Simulation summary

| Formula | Space group | Method | Cell volume V (4 atoms) [Å³] | Volume per atom [Å³] |
|---|---|---|---|---|
| TiTaSi2 | P4/mmm | MACE-MPA-0 (machine-learned potential) | 59.22 | 14.80 |